Simulation summary

Formula & Symmetry & Functional & Remark & Result \\
\hline
SnIn5 & No. 155 & SevenNet-l3i5 (machine-learned potential) & doubtful: it relaxed to a cell whose proportions differ from the given one's by over 8% & unit cell volume (hexagonal axes, 18 atoms) 498.8 Å³ \\
KMgIr4ZnP2 & P4/mmm & DFT (r2SCAN) & - & unit cell volume (9 atoms) 158.5 Å³; volume per atom 17.61 Å³ \\
La6Ga2BC & Cm & DFT (r2SCAN) & - & unit cell volume (Z = 2) 547.8 Å³ \\
Cr2WTiN2 & No. 99 & DFT (r2SCAN) & - & unit cell volume 62.35 Å³; number of atoms in the cell 6 \\
ordered Cs1.5Li0.5AgBi & No. 12 & DFT (r2SCAN) & - & unit cell volume (16 atoms) 636.2 Å³ \\
Zn2Li2AsP & No. 115 & DFT-PBEsol & - & unit cell volume 96.96 Å³; number of formula units Z 1; volume per atom 16.16 Å³ \\
GaRhNi2Sc4 & No. 166 & DFT (r2SCAN) & - & unit cell volume (hexagonal axes) 400.6 Å³; number of formula units Z 3 \\
zinc-blende ZnS & No. 216 & DFT-PBEsol & - & unit cell volume (8 atoms) 153.8 Å³ \\
Ga2In4AsP5 & No. 8 & DFT-PBEsol & doubtful: it relaxed to a cell whose proportions differ from the given one's by over 8% & unit cell volume (24 atoms) 574.8 Å³ \\
CuO & No. 160 & DFT-PBEsol & - & unit cell volume (hexagonal axes) 198.8 Å³; number of atoms in the cell 18; volume per atom 11.05 Å³ \\
SnPb3Te4 & No. 123 & r2SCAN-L & - & unit cell volume (8 atoms) 276.1 Å³ \\
Rb3RhH6 & Fm-3m & AM05 & - & unit cell volume (Z = 4) 663.5 Å³; volume per atom 16.59 Å³ \\
Bi2Tl3Cs & No. 191 & r2SCAN+rVV10 & - & unit cell volume (6 atoms) 217.6 Å³ \\
AuPtBa2 & No. 225 & DFT (r2SCAN) & - & unit cell volume 473.6 Å³; number of formula units Z 4 \\
LaY4Sb5 & No. 87 & MACE-MPA-0 (machine-learned potential) & - & unit cell volume 621.5 Å³; number of atoms in the cell 20 \\
In5As3Se3 & No. 8 & r2SCANh & - & unit cell volume 640.0 Å³; number of atoms in the cell 22 \\